* monoclinic N2O11Sr2Ti6 [C2/m]: r2SCANh static dielectric constant 39.6
* monoclinic Ba3O20Si4TeZn6 [C2/m], electrons as charge carriers: HSE06+SOC Seebeck coefficient at 900 K (doping 1e+18 per cm³) -529 μV/K, Seebeck coefficient at 900 K (doping 1e+19 per cm³) -333 μV/K, Seebeck coefficient at 900 K (doping 1e+20 per cm³) -150 μV/K
* Zn2GeO4 [R-3]: r2SCAN elastic constant (C11) 158 GPa, elastic constant (C12) 108 GPa, elastic constant (C13) 87.9 GPa, elastic constant (C33) 225 GPa, elastic constant (C44) 24.5 GPa, elastic constant (C14) 0.5 GPa
* orthorhombic OSn [Pmn2_1]: r2SCAN+SOC undoped Seebeck coefficient (a, 900 K) -952 μV/K, undoped Seebeck coefficient (b, 900 K) 58 μV/K, undoped Seebeck coefficient (c, 900 K) 77 μV/K
* Al2Si2O7 [C2/c], O vacancy, site 8f at 0.21 0.42 0.11, in the growth that favours it most: r2SCAN with HSE06 band edges (remark: further charges may be stable) formation energy with Fermi level in mid gap 1.57 eV
* monoclinic CeCl6K2Tl [P2_1/c]: HSE06 sizes of the largest moments within atomic spheres (Ce) 0.98 μB
* orthorhombic Ag2GaS4Sb [Pmn2_1]: r2SCAN elastic constant (C11) 125 GPa, elastic constant (C12) 34.9 GPa, elastic constant (C13) 35.5 GPa, elastic constant (C22) 57.9 GPa, elastic constant (C23) 24.8 GPa, elastic constant (C33) 79.9 GPa
* tetragonal Co5CrP [P4/mmm]: r2SCAN states at the Fermi level per eV per atom of its element (Cr 3d) 0.54, states at the Fermi level per eV per atom of its element (Co 3d) 0.84, states at the Fermi level per eV per atom of its element (P 3p) 0.093
* monoclinic C10H14 [P2_1/c]: r2SCAN+rVV10 distance to the next valence band 0.00 eV
* tetragonal Au5GaIn [P4/mmm]: r2SCAN permittivity at 633 nm (ε1) -19, permittivity at 633 nm (ε2) 12
* orthorhombic CoRb2Te2 [Ibam]: r2SCAN+rVV10 energy above hull 32 meV/atom, cohesive energy 3.13 eV/atom, density 4.33 g/cm³, formation energy with spin-orbit coupling -0.788 eV/atom
* orthorhombic F6Rb2U [Cmcm]: r2SCAN+U field gradient Vzz (Rb) -0.96 ×10²¹ V/m², field gradient's asymmetry (Rb) 0.22, quadrupole coupling size (Rb) 3.10 MHz, highest NQR line (Rb) 1.56 MHz
* trigonal CaLa [P-3m1]: r2SCAN states at the Fermi level per eV per atom of its element (Ca 3d) 0.35, states at the Fermi level per eV per atom of its element (La 5d) 0.93, states at the Fermi level per eV per atom of its element (La 4f) 0.097
* non-crystalline Si4N2O5, missing O atom (V_O), site-to-site average: HSE06 (remark: this method missed its lab check in oxides; a learned potential made the glass; HSE06 spreads holes too much in silica) vertical level above valence band (charge -2 to -1) 1.74 eV, vertical level below conduction band (charge -2 to -1) 3.74 eV
* cubic PtSiTa [F-43m]: PBEsol lowest optical phonon at the zone centre (negative if imaginary) 170.1 cm⁻¹
* rhombohedral As3Ga3InP [R3m], +3% uniaxial strain parallel to [1-100]: r2SCAN+rVV10 calculated smallest direct gap 0.318 eV